When monoclinic PaOBr3 in C2/m, #12 is calculated with rVV10, the unit cell volume is 580.7 Å³ and the number of formula units Z is 4. When monoclinic ordered In0.75Ga0.25N in Pm, #6 is calculated with PBEsol, the unit cell volume is 115.0 Å³ and the number of atoms in the cell is 8.